Q: What does r²SCAN+rVV10 give for CrMnAsF (space group Pmmn)?
A: The unit-cell volume is 119.8 Å³ and the number of atoms in the cell is 8.

Task: estimate the DFT-LDA result for LiZnN (space group F-43m).
Answer: cell volume V (Z = 4) 110.2 Å³

Task: estimate the HSE06+D3(BJ) result for La4AsPBr4 (space group C2/m).
Answer: conventional cell volume (Z = 2) 606.9 Å³

Q: What does RPBE give for rock salt HfN (space group Fm-3m)?
A: The unit cell volume is 96.13 Å³, the number of atoms in the cell is 8 and the volume per atom is 12.02 Å³.

Q: What does r²SCAN give for SrTh2H6 (space group Immm)?
A: The unit cell volume is 256.5 Å³ and the number of formula units Z is 2.

Q: What does HSE give for SrCaO2 (space group P4/mmm)?
A: The conventional cell volume is 62.26 Å³, the number of atoms in the cell is 4 and the volume per atom is 15.56 Å³.

Q: What does DFT-LDA give for GeS (space group R3m)?
A: The conventional cell volume (hexagonal axes, Z = 3) is 112.8 Å³.

Task: estimate the HSE result for Rb4SeTe (space group R-3m).
Answer: unit cell volume (hexagonal axes, 18 atoms) 862.2 Å³ and volume per atom 47.90 Å³

Task: estimate the GFN1-xTB (tight binding) result for AlB5N6 (space group P-62m).
Answer: cell volume V (12 atoms) 122.8 Å³ and volume per atom 10.23 Å³

Task: estimate the r²SCAN+D3(BJ) result for rock-salt KBr (space group Fm-3m).
Answer: cell volume V 279.3 Å³, number of formula units Z 4 and volume per atom 34.91 Å³

Task: estimate the r²SCAN result for YZrMn4 (space group F-43m).
Answer: unit cell volume 433.9 Å³, number of formula units Z 4 and volume per atom 18.08 Å³

Task: estimate the r²SCAN+rVV10 result for Ba2Zn2Bi3 (space group Cmcm).
Answer: cell volume 876.1 Å³, number of formula units Z 4 and volume per atom 31.29 Å³

Task: estimate the MS2 result for CdZnSe2 (space group P-4m2).
Answer: unit cell volume 102.0 Å³, number of formula units Z 1 and volume per atom 25.51 Å³

Q: What does r²SCAN+rVV10 give for Fr4TiSe4 (space group I-42m)?
A: The unit cell volume is 760.5 Å³, the number of formula units Z is 2 and the volume per atom is 42.25 Å³.

Task: estimate the vdW-DF3-opt2 result for CaC2-type LuC2 (space group I4/mmm).
Answer: volume of the conventional unit cell 75.42 Å³ and number of atoms in the cell 6

Task: estimate the r²SCAN+U result for CrMoF6 (space group R-3).
Answer: volume of the unit cell (hexagonal axes, Z = 3) 308.6 Å³

Task: estimate the GGA-PBE result for mixed-valence perovskite CsAuCl3.
Answer: unit cell volume 658.9 Å³ and number of formula units Z 4

Q: What does DFT-LDA give for Pb2HgO2Cl2 (space group C2/m)?
A: The unit cell volume (Z = 2) is 282.2 Å³ and the volume per atom is 20.16 Å³.

Task: estimate the r²SCAN result for LaRh (space group P63/mmc).
Answer: conventional cell volume 99.48 Å³ and number of atoms in the cell 4

Q: What does r²SCAN give for TaTiWSi6 (space group Fmm2)?
A: The volume of the conventional unit cell (36 atoms) is 502.9 Å³ and the volume per atom is 13.97 Å³.

Task: estimate the GGA-PBEsol result for Cd3SSe2 (space group Immm).
Answer: cell volume V 258.4 Å³ and number of atoms in the cell 12

Task: estimate the MACE-MPA-0 (machine-learned potential) result for HgZnSn2Sb4 (space group Fmm2).
Answer: unit cell volume 1089 Å³ and number of formula units Z 4

Q: What does DFT-LDA give for MoSeTe (space group R3m)?
A: The cell volume V (hexagonal axes, 9 atoms) is 199.2 Å³.

Q: What does AM05 give for SrAg2GaSn (space group I4mm)?
A: The unit-cell volume (Z = 2) is 230.6 Å³.

Task: estimate the BEEF-vdW result for cubic SrCl2.
Answer: volume of the unit cell 357.4 Å³ and number of atoms in the cell 12

Task: estimate the vdW-DF-C09 result for BaGa4Zn3 (space group P4/mmm).
Answer: conventional cell volume 158.7 Å³ and number of formula units Z 1

Task: estimate the HSE result for Y2BeB2O7 (space group P-421m).
Answer: cell volume V 230.6 Å³ and number of atoms in the cell 24

Task: estimate the r²SCAN result for La3SmInBiAs3 (space group P4/nmm).
Answer: unit-cell volume (Z = 2) 542.2 Å³

Q: What does PET-MAD-S 1.6 (machine-learned potential) give for CdSiAs2 (space group P3m1)?
A: The volume of the conventional unit cell (Z = 1) is 99.67 Å³.

Q: What does HSE give for TiPt4Al3 (space group P4/mmm)?
A: The unit cell volume (8 atoms) is 117.8 Å³.

Q: What does AM05 give for rock salt ScP?
A: The cell volume is 144.9 Å³ and the number of atoms in the cell is 8.

Task: estimate the r²SCAN result for LiBe2AlSe4 (space group Pc).
Answer: unit cell volume (16 atoms) 317.4 Å³